Simulation summary

| formula | symmetry | case | theory | remark | result |
|---|---|---|---|---|---|
| MgZrNi$_2$ | Fm$\bar{3}$m | - | r²SCAN | - | lowest optical-branch frequency at the BZ center (negative for an imaginary mode) 119.8 1/cm |
| film of Au(111) on NiSi(011) (MnP type) | - | - | r2SCAN+rVV10 | - | work of separation 2.49 J m-2; interfacial work of adhesion (bounded above by 2γ of the metal) 2.45 J m-2; contact angle 0 deg; interface spacing 1.86 Å |
| ScBiSe | I4/mmm | - | PET-OMat-S (machine-learned potential) | - | lowest optical-branch frequency at the BZ center (negative for an imaginary mode) -30.43 1/cm |
| (100)-oriented rutile NbO$_2$ surface | - | O termination above Nb | r²SCAN | - | γ$_{surf}$ 1.2 J m-2 |
| Ca$_2$Al$_2$Hf$_2$O$_9$ | Pbcn | Er dopant on a Ca site | r2SCAN with HSE06 band edges | 4f levels left out | (0/1+) thermodynamic transition level above the valence band edge 6.00 eV; (0/1+) thermodynamic transition level below the conduction band edge 0.84 eV; (1−/0) thermodynamic transition level above the valence band edge 6.06 eV; (1−/0) thermodynamic transition level below the conduction band edge 0.79 eV |
| C$_{14}$H$_{18}$O$_7$ | P2$_1$ | - | r2SCAN+rVV10 | - | m*$_h$,b 16 m_0; effective mass of holes in the a direction 23 m_0 |
| rutile TiO$_2$ | P4$_2$/mnm | missing O atom adjacent to H at an interstitial site | HSE06 | sensitive to the host's soft mode; the atom fills the vacancy | net magnetic moment of the defect with charge +1 0 μ_B; net magnetic moment of the defect with charge 0 1 μ_B |
| Bi2ZrO4Se | P4/mmm | neutral Bi vacancy, Bi-rich | r²SCAN | - | defect formation energy 3.0 eV |
| FeCo$_2$In$_3$Ga | C2/m | - | r²SCAN | doubtful | theoretical density 8.450 g cm⁻³; mean NN distance 2.632 Å; unit-cell edge length a 6.182 Å; b-axis lattice constant 8.581 Å; unit-cell parameter c 5.261 Å; cell angle beta (conventional cell) 124.1 deg |
| Rb$_2$Ga$_2$O(OH)$_6$ | Aea2 | - | r²SCAN | - | magnitude of e²qQ/h at the Ga site 12.7 MHz; highest pure quadrupole resonance frequency of gallium 6.73 MHz |
| La$_2$Mg$_7$ | R$\bar{3}$m | - | r2SCAN+rVV10 | - | elongation ratio of the Wulff shape 1; ECS flatness 1.04; percentage area of the main crystallographic form in the equilibrium habit 33 %; area-averaged γ of the equilibrium crystal shape (ECS) 0.937 J m-2; 5 nm particle formation energy 0.100 eV atom⁻¹; equilibrium morphology sphericity 0.97 |
| Ag$_3$PO$_4$ | I$\bar{4}$2m | - | HSE06+SOC | - | S$_a$ (undoped, 900 K) -472 μV/K; c-axis Seebeck coefficient α$_c$ (undoped, T = 900 K) -877 μV/K |
| C$_9$H$_{10}$NO$_9$Tb | P$\bar{1}$ | - | r2SCAN+rVV10 | - | mean Bader charge on nitrogen atoms -1.33 e; mean Bader charge on hydrogen atoms 0.35 e; mean Bader charge on terbium atoms 2.32 e; mean Bader charge on carbon atoms 0.78 e; mean Bader charge on oxygen atoms -1.27 e |
| YPt$_5$Sb | P4/mmm | - | r²SCAN | metallic, and in good metals electrons carry most of the heat | κ$_e$ (Wiedemann–Franz, 300 K) 43 W/mK; ratio of bulk to shear moduli (K/G) 3.11; longitudinal sound velocity 4.06 km s⁻¹; transverse sound velocity 1.93 km s⁻¹; average sound velocity 2.17 km s⁻¹; T$_D$ 246 K; theoretical minimum κ$_L$ 0.64 W/mK |
| Sr$_2$TiPt$_4$Sn$_3$ | P$\bar{4}$m2 | - | r²SCAN | - | per-atom electron population of the occupied Ti(3d) states 2.8; normalized first moment of the occupied Ti 3d projected density of states about E$_F$ -1.80 eV; per-atom electron population of the occupied Pt(5d) states 9.1; normalized first moment of the occupied Pt 5d projected density of states about E$_F$ -3.49 eV; per-atom electron population of the occupied Sn(5s) states 1.5; normalized first moment of the occupied Sn 5s projected density of states about E$_F$ -7.89 eV |
| film of cubic MgAl$_2$O$_4$(100) on orthorhombic Sr$_2$Ta$_2$O$_7$(010), lattice match 2 | - | - | r2SCAN+rVV10 with HSE06 band edges | - | E$_v$(MgAl$_2$O$_4$) - E$_v$(Sr$_2$Ta$_2$O$_7$) 0.174 eV; E$_c$(MgAl$_2$O$_4$) - E$_c$(Sr$_2$Ta$_2$O$_7$) 3.09 eV |
| film of Bi(0001) on WO$_3$($\bar{1}$01) (monoclinic tungsten trioxide type) | - | - | r2SCAN+rVV10 | - | interface spacing 1.74 Å |
| Y2Ir4GaSi3 | P-4m2 | - | r²SCAN | - | average atomic basin volume of yttrium from Bader analysis 14.4 Å^3; average atomic basin volume of iridium from Bader analysis 23.6 Å^3; average atomic basin volume of gallium from Bader analysis 12.4 Å^3; average atomic basin volume of silicon from Bader analysis 10.8 Å^3 |
| NbW$_4$Ir$_5$ | P4/mmm | - | r²SCAN | - | DOS at the Fermi level 0.48 per eV per atom |
| olivine-type Mg$_2$GeSe$_4$ | - | Li dopant on a Mg site, site 4c at 0.23 0.25 0.5 | r2SCAN with HSE06 band edges | - | no. of unpaired electrons for defect charge +1 0.00; no. of unpaired electrons for defect charge 0 1; no. of unpaired electrons for defect charge -1 0.00 |
| Y$_3$Ir$_2$Ga$_7$ | Cmmm | - | r²SCAN | - | Y 4d partial density of states at the Fermi level per eV per Y atom 0.59; Ir 5d partial density of states at the Fermi level per eV per Ir atom 0.47; Ga 4s partial density of states at the Fermi level per eV per Ga atom 0.027; Ga 4p partial density of states at the Fermi level per eV per Ga atom 0.30 |
| NbNiB3 | Cmcm | - | r²SCAN | - | worst-axis resistivity scaling figure of merit ρ$_0$ × λ 15.9 ×10⁻¹⁶ Ω m²; spin polarization of the current -8 % |
| SrEuTcH$_6$ | F$\bar{4}$3m | - | r²SCAN | - | mean Bader charge on strontium atoms 1.48 e; mean Bader charge on europium atoms 1.56 e; mean Bader charge on technetium atoms 0.31 e; mean Bader charge on hydrogen atoms -0.56 e |
| Ca2AgGa3Al4 | P-4m2 | neutral Ag-on-Ca antisite, 30-atom cell | r2SCAN+SOC | - | density of electronic states g(E) within roughly 0.4 eV on either side of the Fermi level 0.255 states/eV per atom |